Computed values

Calculations on MnGe(BO3)2 (space group R-3) with r²SCAN+U yield a magnetization M of 0.00 μB per atom.
Calculations on Mg3Ir3Zn2B (magnesium iridium zinc boride) (space group P-62m) with r2SCAN meta-GGA yield a ρλ along the worst axis of 30.4 ×10⁻¹⁶ Ω m².